DFT results

When P63/mmc ZrNi3(10-11) on I-42d ZnCN2(110) is calculated with r2SCAN+rVV10, the closest atomic contact across the interface is 1.91 Å and the interface dipole barrier is -0.47 eV. When a 2D sheet of HfS₂ [R3̄m] (3L) is calculated with r2SCAN+D3(BJ), the cleaving energy is 0.33 J m⁻².